Simulation summary

Ba2NiIrZn6 [R-3m, No. 166] | r²SCAN | volume: 21.5 Å³ per atom
Fe5Si [P-3m1, No. 164] | r²SCAN | volume: 11.5 Å³ per atom